[DFT (r2SCAN)] manganese scandium sulfide MnSc2S4 (space group C2/m, #12): Mn rms displacement from equilibrium along a, ⟨u_a²⟩^(1/2), at 298 K = 0.104 Å, rms displacement u_rms of Mn along [010] at T = 298 K = 0.117 Å, rms vibrational amplitude of manganese in the c direction at 298 K = 0.115 Å, Sc rms displacement from equilibrium along a, ⟨u_a²⟩^(1/2), at 298 K = 0.089 Å, rms displacement u_rms of Sc along [010] at T = 298 K = 0.082 Å, rms vibrational amplitude of scandium in the c direction at 298 K = 0.081 Å
[DFT (r2SCAN)] intermetallic Mg2PdAl (space group P63/mmc, #194): calculated E_g = 0.0 eV
[RPA@r2SCAN] YAl2GaN4 (space group Pmm2): ΔE_f = -1.2 eV/atom
[HSEsol] W8Sb16O47S (space group P1, #1): calculated band gap with SOC = 1.97 eV, volumetric mass density = 6.86 g/cm3, signed distance to the hull of all other phases (positive above) = 20 meV per atom
[hybrid DFT (HSE06)] BaTe2O6 (space group Cmcm, #63), temperature: 300: lattice thermal conductivity along the most conductive direction at 300 K from the Boltzmann transport equation with HSE06 = 2.16 W/mK, average lattice thermal conductivity without isotope scattering at 300 K from the Boltzmann transport equation using HSE06 = 1.49 W/mK, four-phonon scattering fraction for heat-carrying phonons at 300 K (BTE, HSE06) = 18.0 %, phonon mean free path at 50% cumulative lattice thermal conductivity at 300 K (BTE, HSE06) = 1.6 nm, a-axis lattice thermal conductivity at 300 K (BTE, HSE06) = 2.16 W/mK, HSE06-BTE κ_l ∥ b at 300 K = 0.41 W/mK
[r2SCAN+rVV10] ZnSe(110) with a FeSe2(101) overlayer: work per unit area to separate the interface into two free surfaces = 0.51 J/m^2, minimum atom–atom distance between film and substrate = 2.54 Å, interface dipole potential step ΔV = -0.28 eV
[DFT (r2SCAN)] vanadium manganese boride VMn2B4 (space group Immm, #71): bare conduction-electron plasma energy E_p = 4.00 eV, smallest principal Drude plasma energy ħω_p = 3.57 eV, α_s (opaque sample) = 44 %, luminous transmittance T_lum for a 10 nm thin film = 21 %, spectral extent of optical hyperbolicity = 0.00 eV, mean interband ε″ (800–2500 nm) = 33
[DFT (r2SCAN)] intermetallic Ti3Mo2Pd (space group P4/mmm, #123): intraband plasma frequency = 4.65 eV, r.m.s. Fermi speed = 3.68 ×10⁵ m/s, figure of merit ρ_0λ = 9.04 ×10⁻¹⁶ Ω m², minimum unscreened plasma frequency = 3.73 eV, largest intraband plasma frequency = 5.04 eV, product of bulk resistivity and mean free path (ρ_0λ) along the optimal axis = 7.65 ×10⁻¹⁶ Ω m²
[DFT-PBEsol] barium arsenide Ba4As (space group Pm-3m, #221): ΔE_f = -0.4 eV/atom
[r2SCAN+rVV10] C7H8N2OS (space group P21/c, #14): N 2p orbital occupancy per atom = 3.6, N 2p-band center vs. VBM (occupied states) = -4.92 eV, S 3p orbital occupancy per atom = 3.7, S 3p-band center vs. VBM (occupied states) = -3.47 eV
[DFT (r2SCAN)] mercury magnesium oxide HgMg3O4 (space group P-4m2, #115): mean atomic volume = 13 A^3/atom
[DFT (r2SCAN)] TaCu3Se2S2 (space group Cmm2, #35), evaluated at temperature T = 600 K: cubic-to-harmonic force ratio in percent at classical thermal displacements = 27, percentage contribution of four-phonon processes to the scattering of heat-carrying phonons = 20, percentage of lattice thermal conductivity from wave-like tunnelling = 4
[r2SCAN+U] NiCoP4O12 (cobalt nickel cyclotetraphosphate) (space group C2/c, #15): ΔE_f = -2.2 eV/atom
[r2SCAN with HSE06 band edges] ScSi on a Ga2AsP(001) substrate (remark: this method failed a lab check: a barrier's change between two contacts on one III–V crystal; this method failed a lab check: a barrier's change between two nitrides or other such compounds on Si or Ge): n-type barrier height = 0.793 eV, p-type barrier height = 1.01 eV
[HSE06+BSE] lithium scandium bromide LiScBr4 (space group P2/m, #10): E_b^exc of the direct-exciton ground state = 1.122 eV, optical gap (lowest bright exciton) = 3.104 eV
[WC] Nb4Ta2As3P3 (space group Cm, #8): calculated E_g = 0.0 eV
[r2SCAN+U] zirconium titanium oxide ZrTiO3 (space group R-3m, #166): volumetric mass density = 5.43 g/cm3, signed distance to the hull of all other phases (positive above) = 169 meV per atom, DOS(E_F) = 0.10 per eV per atom
[HSE06 + SOC] Ca3IrC3N3 (space group P63/m, #176), holes: 900 K Seebeck coefficient when doped to 1e+18 carriers per cubic centimeter = 778 uV/K, 900 K Seebeck coefficient when doped to 1e+19 carriers per cubic centimeter = 609 uV/K, 900 K Seebeck coefficient when doped to 1e+20 carriers per cubic centimeter = 410 uV/K, 900 K Seebeck coefficient when doped to 1e+21 carriers per cubic centimeter = 207 uV/K
[DFT (r2SCAN)] Pd5In2Sn (space group I4/mmm): intraband plasma frequency = 6.28 eV, r.m.s. Fermi speed = 8.07 ×10⁵ m/s, figure of merit ρ_0λ = 10.2 ×10⁻¹⁶ Ω m², minimum unscreened plasma frequency = 5.76 eV, largest intraband plasma frequency = 6.53 eV, product of bulk resistivity and mean free path (ρ_0λ) along the optimal axis = 9.62 ×10⁻¹⁶ Ω m²
[WC] hafnium tantalum niobium germanide Hf2TaNbGe2 (space group Immm, #71): electronic DOS in a window of about ±0.4 eV centered on the Fermi energy = 0.489 states/eV per atom
[DFT (r2SCAN)] Nb2CS (space group P-3m1, #164), non-spin-polarized: ΔE_f = -0.9 eV/atom
[r2SCAN+rVV10 with HSE06 band edges] Cmcm ZrSi2(010) on F-43m CdS(100) (remark: this method failed a lab check: a barrier's change between two metals on one substrate): n-type barrier height = 0.08 eV, p-type barrier height = 2.03 eV
[DFT (r2SCAN)] rubidium sodium gallium oxide Rb2NaGaO3 (space group C2/m, #12): distance between the nearest gallium and oxygen atoms = 1.83 Å, distance between the nearest sodium and oxygen atoms = 2.33 Å, distance between the nearest rubidium and oxygen atoms = 2.74 Å
[r2SCAN+rVV10] lanthanum yttrium telluride La2YTe4 (space group Imma, #74): spectral extent of optical hyperbolicity = 0.07 eV, mean interband ε″ (800–2500 nm) = 0.62